DFT results

InNa3Se6Tm2 (C2/m, no. 12), Eu-on-Na substitution, 4g position, fractional coordinates 0, 0.33, 0, growth environment where the defect forms most readily; r2SCAN+rVV10 with HSE06 band edges (remark: further charges may be stable); formation energy E_f of the defect with charge +3 for a Fermi level at the top of the valence band: -0.73 eV; formation energy E_f of the defect with charge +2 for a Fermi level at the top of the valence band: -1.68 eV; formation energy E_f of the defect with charge +1 for a Fermi level at the top of the valence band: -1.11 eV; formation energy E_f of the defect with charge 0 for a Fermi level at the top of the valence band: 1.00 eV